First-principles data

AlScCs2Te4 (No. 5) was studied in AM05, where its unit-cell volume equals 697.8 Å³, its number of atoms in the cell equals 16 and its volume per atom equals 43.61 Å³. Within DFT-r2SCAN, ZnLuLi (No. 189) is found to have a unit-cell volume of 179.4 Å³ and a number of formula units Z of 3. Within PET-OMat-S (machine-learned potential), Al2Sn (No. 180) is found to have a unit-cell volume (Z = 3) of 192.0 Å³. Within DFT (LDA), FeB-type TiSi (Pnma) is found to have a volume of the conventional unit cell of 113.2 Å³ and a number of formula units Z of 4. SnGe3HfSiN8 (No. 6) was studied in DFT-PBE, where its conventional cell volume equals 192.0 Å³ and its number of formula units Z equals 1. Ba3Ti2NbO9 (Cmmm) was studied in DFT-PBEsol, where its volume of the unit cell equals 388.6 Å³ and its number of formula units Z equals 2. MgLa3O4N (No. 123) was studied in DFT-HSE06, where its unit cell volume equals 131.6 Å³ and its number of formula units Z equals 1. MgZnO2 (P3m1) was studied in DFT-r2SCAN, where its cell volume (4 atoms) equals 47.29 Å³. Pd3YBa2 (No. 115) was studied in DFT-r2SCAN, where its conventional cell volume equals 171.4 Å³, its number of atoms in the cell equals 6 and its volume per atom equals 28.57 Å³. Within r2SCAN+rVV10, C11H15NO2 (P21) is found to have a cell volume V (Z = 2) of 469.2 Å³. perovskite NiKF3 was studied in LDA+U (remark: not the ground state), where its conventional cell volume (Z = 1) equals 58.77 Å³. Within DFT-r2SCAN, InCo2Sm6 (No. 71) is found to have a volume of the conventional unit cell (Z = 4) of 966.2 Å³.